| Crystal | Symmetry | Case | Functional | Remark | Result |
|---|---|---|---|---|---|
| Zn3Al2 | R-3m, #166 | - | r²SCAN | - | unscreened Drude plasma energy 9.99 eV; minimum unscreened plasma energy over polarizations 9.72 eV; position of the lowest plasmon resonance 13.84 eV; quasi-static Q_LSPR (−ε_1/ε_2) at 633 nm 1.2; solar absorptance α_s (opaque) 12 %; visible light transmission (VLT) through a 10 nm film 8 % |
| C4H6N4 | C2/c, #15 | - | r2SCAN + SOC | - | magnitude of the valence-band spin splitting 0.00 meV; VB spin-splitting coefficient α 0.00 eV Å; spin-orbit-induced spin splitting in the conduction band 0.00 meV; k-linear conduction-band spin-splitting coefficient 0.00 eV Å |
| MgZn5Se6 | P3m1, #156 | - | r²SCAN | - | cell volume per atom 23.3 Å^3/atom |
| Na3Sr2EuBiAs2 | Amm2, #38 | - | r2SCAN+rVV10 | - | electron band mass 0.18 m0 |
| Ti10CrBi4Sb | I422, #97 | - | r²SCAN | - | Ti 3d PDOS at E_F (states/eV/Ti atom) 1.07; Cr 3d PDOS at E_F (states/eV/Cr atom) 0.62; Bi 6s PDOS at E_F (states/eV/Bi atom) 0.007; Bi 6p PDOS at E_F (states/eV/Bi atom) 0.076; Sb 5s PDOS at E_F (states/eV/Sb atom) 0.010; Sb 5p PDOS at E_F (states/eV/Sb atom) 0.071 |
| a-ZrO2/Al3Sb interface | - | - | r2SCAN with HSE06 band edges | a learned potential made the glass; doubtful | Schottky barrier Φ_p 4.26 eV |
| NbPd2 | - | film, in (010) orientation,, about 10 Å thick, with Ni for the outermost Pd | HSE06 | - | work function Φ 4.15 eV |
| SrYPd2Al4 | Amm2 | - | r²SCAN | - | CIE L* 77; redness (a*) 0.00; CIE b* -1; CIE 1976 a,b chroma 1 |
| Im-3m Na(100) on F-43m AlP(110) | - | - | r2SCAN+rVV10 | - | minimum distance across the interface d_min 2.77 Å; potential step due to the interface dipole -2.08 eV |
| Ba7Au4O | C2/m, #12 | - | r²SCAN | - | DOS(E_F) (with SOC) 0.71 per eV per atom |
| Gd4Ni3C5 (001) | C2/m, #12 | - | r²SCAN | on (001), with the saddle 0.08 eV below the gas | H2 dissociation barrier starting from the gas-phase molecule at the r2SCAN level 0 eV |
| HfV6Ge6 | P6/mmm, #191 | molybdenum replacing vanadium (Mo_V), 1 in 18 | HSE06 | doubtful: it includes the strain energy of another functional's geometry | energy of substitution 0.73 eV |
| NaY3SiS7 | P63, #173 | - | r²SCAN | - | conduction-band density-of-states effective mass 1.5 m0; N_C (300 K) 4.8e+19 cm^-3; E_CB2 − E_CB1 0.35 eV; hole effective mass m_h* 2.1 m0; density-of-states mass m_d* for holes 2.6 m0; valence band effective density of states N_v at room temperature 1e+20 cm^-3 |
| RbTlPuCl6 | P-31c, #163 | - | r2SCAN+rVV10 | - | hole eff. mass (ab plane) 7.2 m0; hole mass parallel to the c-axis 8.2 m0 |
| CrB-type HfNi | - | - | PBEsol + SOC | - | ρ (I ∥ a) at room temperature 27 μΩ-cm; ρ_b(300 K) 33 μΩ-cm; c-axis resistivity at room temperature 34 μΩ-cm |
| FeTaO4 | Pnc2, #30 | - | r2SCAN+U | - | average Bader volume per Fe atom 7.7 Å^3; average Bader volume per Ta atom 9.0 Å^3; average Bader volume per O atom 12.2 Å^3 |
| Fe3NiRh4 | Pmmm, #47 | - | r²SCAN | - | magnetic moment per atom 1.89 μ_B/atom |
| amorphous Ge24Sb8Te68 | - | - | r2SCAN+rVV10 | a learned potential made the glass; this method failed its lab check; its conductivities tend to be low | Allen-Feldman thermal conductivity at 600 K 0.132 W m-1 K-1 |
| Ba8Ag | I4/mmm, #139 | - | r²SCAN | - | number of electrons in occupied 5p states per Ba atom 6.0; Ba 5p-band center vs. E_F (occupied states) -14.65 eV; number of electrons in occupied 4d states per Ag atom 9.9; Ag 4d-band center vs. E_F (occupied states) -4.32 eV |
| Fe16Al6GeO32 | P1, #1 | - | r²SCAN | - | calculated VBM–CBM gap 0.10 eV |
| LiBiSnTe3 | P3m1 | - | HSE06 | - | calculated VBM–CBM gap 0.81 eV |
| Si2S | P63/mmc | (10-13) surface | r2SCAN+rVV10 | - | surface formation energy 0.33 J/m2 |
| Y6RuSe5 | C2/m, #12 | - | r²SCAN | - | ρ 5.75 g cm⁻³ |
| ordered Sc2Se1.5S0.5Te | C2, #5 | +2% biaxial strain in the (010) plane | PBEsol | - | lowest zone-centre optic mode frequency (negative when imaginary) 29.69 cm^-1 |